* tetragonal MnCo₄B₂P (space group I4/mcm): r²SCAN (remark: the magnetic order is undecided) total magnetic moment 6.6 μB per formula unit
* V2Sn3S3Se7 (space group P3m1): v2-sregTM (remark: another spin order may be lower) total magnetization 2.16 μB per formula unit
* monoclinic CuMgGe₃N₅ (space group Cc): r²SCAN magnetic moment per formula unit 0.00 μB
* orthorhombic Sr₄CoO₅ (strontium cobalt oxide) (space group Pmmn): r²SCAN magnetic moment 0.00 μB/formula unit
* cubic Ba₂FeAuO₆ (barium iron gold oxide) (space group Fm3̄m): r2SCAN+U total magnetic moment per formula unit 0.00 Bohr magnetons
* monoclinic intermetallic GdScCu₄ (space group P2₁/m): HSE12s (remark: another spin order may be lower) net magnetic moment 7.53 μB/formula unit
* CsCl-type YIn: r2SCAN+rVV10 magnetic moment 0.00 μB per formula unit
* monoclinic Co₁₆Al₁₄SiB (space group Cm): r²SCAN total spin moment per formula unit 0.00 μB
* cubic LiPo₄Te₃ (space group Pm3̄m): r2SCAN+rVV10 total magnetic moment 0.00 μB/formula unit
* Fe3Ge (space group Fm-3m): HLE17 magnetic moment 7.08 μB per formula unit
* rhombohedral MgTiN₂ (magnesium titanium nitride) (space group R3̄m): r2SCANh total magnetic moment 0.00 μB/formula unit
* tetragonal CuZnSi₄O₁₀ (space group P4/ncc): r2SCAN+U net moment per formula unit 0.00 μB